Pu$_3$CaK$_4$O$_{12}$ [Im$\bar{3}$m, No. 229] | r²SCAN | effective density of valence states at 300 K 3.4e+19 per cm³ | distance to the next valence band of its spin 0.26 eV | distance to the valence top of the other spin 1.37 eV
Am2Zr7O16 [R-3] | r²SCAN | effective density of valence states at 300 K 1.6e+21 per cm³ | distance to the next valence band of its spin 0.00 eV